{"compound": "CuPtSr2", "space_group": "R3m, no. 160", "method": "the bands' velocities (r²SCAN, with PBEsol's spin-orbit correction)", "Drude plasma frequency from r2SCAN, SOC-corrected where applicable [eV]": 3.98}